| Formula | Symmetry | Theory | Result |
|---|---|---|---|
| BiSb3Se2Te4 | Cm, No. 8 | MACE-MPA-0 (machine-learned potential) | cell volume (Z = 2) 672.2 Å³ |
| Sc2PBi | P63/mmc, No. 194 | r²SCAN+SOC | volume of the conventional unit cell (8 atoms) 180.6 Å³ |
| NbW4 | R-3m | DFT-PBE | unit-cell volume (hexagonal axes) 246.8 Å³; number of atoms in the cell 15; volume per atom 16.46 Å³ |
| In5GaSb6 | C222, No. 21 | DFT-PBEsol | volume of the unit cell (24 atoms) 806.4 Å³ |